Calculated properties

Calculations on IrNiRuTi [#47] with r2SCAN meta-GGA yield a ΔE_hull of 56 meV/atom, a cohesion energy of 6.20 eV atom⁻¹, a density of states at the Fermi level of 0.79 per eV per atom, an unrenormalized Sommerfeld coefficient γ0 of 7.48 mJ/(mol K²), a volumetric mass density of 12.53 g/cc and an energy of formation including the spin-orbit interaction of -0.511 eV atom⁻¹.